Q: What does r2SCAN+SOC give for ZrSe₂S (P2₁/m)?
A: The magnitude of the valence-band spin splitting is 0.00 meV, the k-linear spin-splitting coefficient of the valence band is 0.00 eV Å, the spin-splitting energy ΔE (CB) is 0.00 meV and the spin-splitting strength α in the conduction band is 0.00 eV Å.

Q: What does r2SCAN+SOC give for Li₂Ag₂HgF₆ (C2/m)?
A: The magnitude of the valence-band spin splitting is 0.00 meV, the k-linear spin-splitting coefficient of the valence band is 0.00 eV Å, the spin-splitting energy ΔE (CB) is 0.00 meV and the spin-splitting strength α in the conduction band is 0.00 eV Å.

Q: What does r2SCAN+SOC give for SrBePF (P4/nmm)?
A: The magnitude of the valence-band spin splitting is 0.00 meV, the k-linear spin-splitting coefficient of the valence band is 0.00 eV Å, the spin-splitting energy ΔE (CB) is 0.00 meV and the spin-splitting strength α in the conduction band is 0.00 eV Å.

Task: estimate the r2SCAN+SOC result for Ra₂PCl (R-3m).
Answer: magnitude of the valence-band spin splitting 0.00 meV, k-linear spin-splitting coefficient of the valence band 0.00 eV Å, spin-splitting energy ΔE (CB) 0.00 meV and spin-splitting strength α in the conduction band 0.00 eV Å

Q: What does r2SCAN+SOC give for C₁₆H₁₂Cl₂OS (P2₁)?
A: The magnitude of the valence-band spin splitting is 0.00 meV and the spin-splitting energy ΔE (CB) is 0.00 meV.

Task: estimate the r2SCAN+SOC result for Cs2(NO2)(NO3) (Ima2).
Answer: magnitude of the valence-band spin splitting 6 meV and spin-splitting energy ΔE (CB) 0.00 meV

Task: estimate the r2SCAN+SOC result for C12H13N3O6 (P21).
Answer: magnitude of the valence-band spin splitting 0.00 meV and spin-splitting energy ΔE (CB) 0.00 meV

Task: estimate the r2SCAN+SOC result for KNa₂ScCl₆ (R3).
Answer: magnitude of the valence-band spin splitting 29 meV, spin-splitting energy ΔE (CB) 14 meV and spin-splitting strength α in the conduction band 0.07 eV Å

Task: estimate the r2SCAN+SOC result for ordered LiTe₀.₅S₁.₅ (P2₁/c).
Answer: magnitude of the valence-band spin splitting 0.00 meV, k-linear spin-splitting coefficient of the valence band 0.00 eV Å, spin-splitting energy ΔE (CB) 0.00 meV and spin-splitting strength α in the conduction band 0.00 eV Å

Task: estimate the r2SCAN+SOC result for ordered Sr₃SbAs₀.₅P₀.₅ (P2₁/c).
Answer: magnitude of the valence-band spin splitting 0.00 meV, k-linear spin-splitting coefficient of the valence band 0.00 eV Å, spin-splitting energy ΔE (CB) 0.00 meV and spin-splitting strength α in the conduction band 0.00 eV Å

Q: What does r2SCAN+SOC give for C₂₀H₁₆Cd₂N₁₀O₁₆ (P-1)?
A: The magnitude of the valence-band spin splitting is 0.00 meV, the k-linear spin-splitting coefficient of the valence band is 0.00 eV Å, the spin-splitting energy ΔE (CB) is 0.00 meV and the spin-splitting strength α in the conduction band is 0.00 eV Å.

Task: estimate the r2SCAN+SOC result for MgB₁₂C₂ (C2/c).
Answer: magnitude of the valence-band spin splitting 0.00 meV, k-linear spin-splitting coefficient of the valence band 0.00 eV Å, spin-splitting energy ΔE (CB) 0.00 meV and spin-splitting strength α in the conduction band 0.00 eV Å

Q: What does r2SCAN+SOC give for orthorhombic caesium calcium iodide (Pnma)?
A: The magnitude of the valence-band spin splitting is 0.00 meV, the k-linear spin-splitting coefficient of the valence band is 0.00 eV Å, the spin-splitting energy ΔE (CB) is 0.00 meV and the spin-splitting strength α in the conduction band is 0.00 eV Å.

Q: What does r2SCAN+SOC give for Rb₂PbP₄O₁₂ (I-4)?
A: The magnitude of the valence-band spin splitting is 0.00 meV, the spin-splitting energy ΔE (CB) is 100 meV and the spin-splitting strength α in the conduction band is 0.41 eV Å.

Q: What does r2SCAN+SOC give for Cs₆SF₄ (Cmcm)?
A: The magnitude of the valence-band spin splitting is 0.00 meV, the k-linear spin-splitting coefficient of the valence band is 0.00 eV Å, the spin-splitting energy ΔE (CB) is 0.00 meV and the spin-splitting strength α in the conduction band is 0.00 eV Å.

Q: What does r2SCAN+SOC give for SrMg₂N₂ (P-3m1)?
A: The magnitude of the valence-band spin splitting is 0.00 meV, the k-linear spin-splitting coefficient of the valence band is 0.00 eV Å, the spin-splitting energy ΔE (CB) is 0.00 meV and the spin-splitting strength α in the conduction band is 0.00 eV Å.

Q: What does r2SCAN+SOC give for Cs₂NaBi (P6₃/mmc)?
A: The magnitude of the valence-band spin splitting is 0.00 meV, the k-linear spin-splitting coefficient of the valence band is 0.00 eV Å, the spin-splitting energy ΔE (CB) is 0.00 meV and the spin-splitting strength α in the conduction band is 0.00 eV Å.

Task: estimate the r2SCAN+SOC result for LiTl₂RhCl₆ (P-3m1).
Answer: magnitude of the valence-band spin splitting 0.00 meV, k-linear spin-splitting coefficient of the valence band 0.00 eV Å, spin-splitting energy ΔE (CB) 0.00 meV and spin-splitting strength α in the conduction band 0.00 eV Å

Q: What does r2SCAN+SOC give for InIrSe3 (C2/m)?
A: The magnitude of the valence-band spin splitting is 0.00 meV, the k-linear spin-splitting coefficient of the valence band is 0.00 eV Å, the spin-splitting energy ΔE (CB) is 0.00 meV and the spin-splitting strength α in the conduction band is 0.00 eV Å.

Q: What does r2SCAN+SOC give for HgBr (mercury monobromide) (I4/mmm)?
A: The magnitude of the valence-band spin splitting is 0.00 meV, the k-linear spin-splitting coefficient of the valence band is 0.00 eV Å, the spin-splitting energy ΔE (CB) is 0.00 meV and the spin-splitting strength α in the conduction band is 0.00 eV Å.

Task: estimate the r2SCAN+SOC result for SrRhH₅ (Pbcm).
Answer: magnitude of the valence-band spin splitting 0.00 meV, k-linear spin-splitting coefficient of the valence band 0.00 eV Å, spin-splitting energy ΔE (CB) 0.00 meV and spin-splitting strength α in the conduction band 0.00 eV Å

Task: estimate the r2SCAN+SOC result for IrSb₃S₆ (P2₁/m).
Answer: magnitude of the valence-band spin splitting 0.00 meV, k-linear spin-splitting coefficient of the valence band 0.00 eV Å, spin-splitting energy ΔE (CB) 0.00 meV and spin-splitting strength α in the conduction band 0.00 eV Å

Q: What does r2SCAN+SOC give for LiTl(IO3)4 (P-1)?
A: The magnitude of the valence-band spin splitting is 0.00 meV, the k-linear spin-splitting coefficient of the valence band is 0.00 eV Å, the spin-splitting energy ΔE (CB) is 0.00 meV and the spin-splitting strength α in the conduction band is 0.00 eV Å.

Task: estimate the r2SCAN+SOC result for Sn3As2Te2S4 (R-3m).
Answer: magnitude of the valence-band spin splitting 0.00 meV, k-linear spin-splitting coefficient of the valence band 0.00 eV Å, spin-splitting energy ΔE (CB) 0.00 meV and spin-splitting strength α in the conduction band 0.00 eV Å

Q: What does r2SCAN+SOC give for Rb3In3SnO8 (R-3m)?
A: The magnitude of the valence-band spin splitting is 0.00 meV, the k-linear spin-splitting coefficient of the valence band is 0.00 eV Å, the spin-splitting energy ΔE (CB) is 0.00 meV and the spin-splitting strength α in the conduction band is 0.00 eV Å.

Q: What does r2SCAN+SOC give for Cs2AuH5 (I4mm)?
A: The magnitude of the valence-band spin splitting is 3 meV and the spin-splitting energy ΔE (CB) is 0.00 meV.